Q: What does PBE give for GdOBr in Pmmn?
A: The net moment per formula unit is 0.00 μB.

Task: estimate the optB86b-vdW+U result for Cd2O4V in C2/m, monoclinic (remark: another spin order may be lower).
Answer: total magnetic moment 1.00 μB per formula unit

Q: What does PBE give for Co2Hf3Zr in Fd-3m, cubic?
A: The magnetic moment is 0.00 μB per formula unit.

Q: What does r2SCAN+U give for CaFeO5V in C2/c, monoclinic?
A: The net magnetic moment per formula unit is 0.00 μB.

Task: estimate the PBEsol result for SSe3V3 in Cm, monoclinic (remark: doubtful: it relaxed to a cell whose proportions differ from the given one's by over 8%; another spin order may be lower).
Answer: total spin moment 1.86 μB per formula unit

Task: estimate the r2SCAN result for K2O22U7 in Pbam, orthorhombic (remark: the magnetic order is undecided).
Answer: magnetic moment per formula unit 0.00 μB

Task: estimate the r2SCAN result for MoN4Ti3 in I4/mmm, tetragonal.
Answer: total spin moment per formula unit 0.00 μB

Q: What does rev-vdW-DF2 give for Cl5Re2S4 in P1, triclinic (remark: another spin order may be lower)?
A: The net magnetic moment is 1.00 μB/formula unit.

Q: What does HSE06 give for As2Cr in Pnn2, orthorhombic?
A: The net magnetic moment per formula unit is 0.00 μB.

Q: What does r2SCAN give for Co2F9O3V2 in C2, monoclinic (remark: another spin order may be lower)?
A: The net moment is 6.99 μB/formula unit.

Task: estimate the r2SCAN result for CuF7Ge in Imma, orthorhombic.
Answer: total spin moment per formula unit 0.00 μB

Q: What does r2SCAN give for BaPtSe2 in P4/mbm, tetragonal?
A: The net moment is 0.00 μB/formula unit.

Q: What does r2SCAN+rVV10 give for KPuS2 in R-3m, rhombohedral?
A: The net moment is 5.0 μB/formula unit.

Task: estimate the PBEsol result for Ce2Zn17 in R-3m, rhombohedral (remark: other calculations of this phase find no net moment).
Answer: net moment per formula unit 1.48 μB

Q: What does r2SCAN give for H5K2Mn in P4/mmm, tetragonal?
A: The magnetic moment is 0.00 μB/formula unit.

Task: estimate the r2SCAN result for Fe4RhSi in P4/mmm.
Answer: net magnetic moment per formula unit 0.00 μB

Task: estimate the r2SCAN+rVV10 result for Br2O2Sn3 in P21/m, monoclinic.
Answer: magnetic moment 0.00 μB/formula unit

Q: What does r2SCAN+rVV10 give for Hf3O8Ti in I-42m, tetragonal?
A: The net moment is 0.00 μB per formula unit.

Q: What does LDA give for Fe5Si in C2/m, monoclinic?
A: The net magnetic moment is 8.78 μB per formula unit.

Q: What does r2SCAN+U give for CoCrO4 in Cmcm, orthorhombic?
A: The total spin moment is 0.00 μB/formula unit.

Q: What does r2SCAN give for LiBaAlTe3 in Cmcm?
A: The total spin moment is 0.00 μB per formula unit.

Task: estimate the PBEsol result for CoCu2W in R-3m, rhombohedral (remark: another spin order may be lower).
Answer: magnetic moment 1.60 μB per formula unit

Q: What does r2SCAN give for Ti2Ni3Pd3 in P63/mmc?
A: The magnetic moment is 0.00 μB/formula unit.

Q: What does rev-vdW-DF2 give for C15 TaV2?
A: The magnetic moment is 0.00 μB per formula unit.